Calculated properties

compound  space group  functional  result
MoFe2GaN  P4/mmm  r2SCAN meta-GGA  unit cell volume (Z = 1) 59.35 Å³; volume per atom 11.87 Å³
Ba2Al2O5  P4/mmm  rigid-ion Morse (force field)  unit cell volume 120.2 Å³; number of formula units Z 1; volume per atom 13.36 Å³
Nb5Ag  P4/mmm  PET-OMat-S (machine-learned potential)  unit cell volume 110.1 Å³; number of formula units Z 1
ordered Sr0.5Ca0.5B2C2  P4/nbm  PET-OMAD-S (machine-learned potential)  unit cell volume 219.1 Å³; number of atoms in the cell 20
α-SnO  P4/nmm  DFT-LDA  unit cell volume 67.68 Å³; number of formula units Z 2; volume per atom 16.92 Å³
CsTi2CP  P4mm  DFT-LDA  unit cell volume (Z = 1) 115.3 Å³; volume per atom 23.06 Å³
CdZn2WAs4  I-42m  HSE06 hybrid DFT  unit cell volume (Z = 2) 389.2 Å³
InGaTe2  P63mc  PBE+D3(BJ)  unit cell volume 262.2 Å³; number of formula units Z 2
ordered Cd0.5Hg0.5S  I-42d  HSE06 hybrid DFT  unit cell volume (16 atoms) 413.0 Å³
Pb2SnMgSe4  Pm  MACE-MPA-0 (machine-learned potential)  unit cell volume (Z = 1) 265.3 Å³
LaGaGeO5  C2/c  r2SCAN meta-GGA  unit cell volume 398.7 Å³; number of atoms in the cell 32; volume per atom 12.46 Å³
CdIn2Se4  C2  DFT (PBEsol)  unit cell volume (14 atoms) 395.1 Å³
TaCu  P-6m2  HSE06 hybrid DFT  unit cell volume (2 atoms) 30.97 Å³
K2ZnSiO4  I-4  r2SCANh  unit cell volume (Z = 2) 229.0 Å³
Mg4Rh5Zn  P4/mmm  r2SCAN meta-GGA  unit cell volume 144.6 Å³; number of formula units Z 1
W2SSe3  P3m1  DFT-LDA  unit cell volume 113.1 Å³; number of formula units Z 1
AlIn2AuO6  P-1  MACE-MPA-0 (machine-learned potential)  unit cell volume (10 atoms) 116.9 Å³; volume per atom 11.69 Å³
orthorhombic perovskite NaOsO3  -  r2SCANh  unit cell volume 214.6 Å³; number of atoms in the cell 20; volume per atom 10.73 Å³
Hf2VS4Te2  P3m1  r2SCAN+D3(BJ)  unit cell volume (Z = 1) 211.4 Å³; volume per atom 23.49 Å³
SrLaInSeS3  Pnma  r2SCAN+rVV10  unit cell volume 706.2 Å³; number of formula units Z 4; volume per atom 25.22 Å³
Zr5VFe4  P4/mmm  r2SCAN meta-GGA  unit cell volume 168.6 Å³; number of formula units Z 1; volume per atom 16.86 Å³
LaPd8Al4  I4/mmm  r2SCAN meta-GGA  unit cell volume (Z = 2) 417.6 Å³
TiPdGe  F-43m  r2SCAN meta-GGA  unit cell volume 207.2 Å³; number of atoms in the cell 12
Cd6HfO8  Fm-3m  r2SCAN+rVV10  unit cell volume (Z = 4) 817.4 Å³